First-principles data

Ti2RuO6 (P42/mnm) was studied in a test of r2SCAN+U's magnetic order (no splitting calculated) (remark: not an altermagnet), where its mean AM spin splitting at the HSE06 level equals 0.000 eV.